Calculated properties

We ran r²SCAN with HSE06 band edges on Cl on O's site in α-Zn2V2O7 in C2/c (site 8f at 0.22 0.42 0.11) and found that its zero-phonon line for hole capture in charge state 0 is 2.35 eV, its lattice relaxation energy for hole capture by the 0 charge state is 0.60 eV, its mean phonon energy ħω for hole capture at q = 0 is 93 meV, its ΔE$_{b}$ (classical, nonradiative hole capture, q = 0) is 1.28 eV, its E$_{em}$ (radiative h⁺ capture, initial charge 0) is 1.75 eV and its PL FWHM (300 K, hole capture, initial charge 0) is 0.57 eV.

When K$_{2}$BaYF$_{8}$ in No. 119 is calculated with DFT (r2SCAN), the K 3p orbital occupancy per atom is 6.0, the band center ε_3p − E$_{F}$ of occupied K states is -9.11 eV, the Ba 5p orbital occupancy per atom is 5.9, the band center ε_5p − E$_{F}$ of occupied Ba states is -8.28 eV, the Y 4d orbital occupancy per atom is 0.9 and the band center ε_4d − E$_{F}$ of occupied Y states is -1.88 eV.

We ran DFT (PBEsol) on ordered ZnS$_{0.4}$Se$_{0.6}$ in No. 44 (uniaxial strain ∥ [010]: -1.2%) and found that its strain-induced change in total energy is 0.823 meV/atom and its stress along the uniaxial loading direction (positive for tension) is -1.047 GPa.

We ran r²SCAN+rVV10 with HSE06 band edges on monolayer PbI$_{2}$/NiTe$_{2}$ (remark: this method failed a lab check: a barrier's change between two contacts, against spectra) and found that its barrier height Φ$_{Bn}$ is 0.376 eV and its barrier height Φ$_{Bp}$ is 2.21 eV.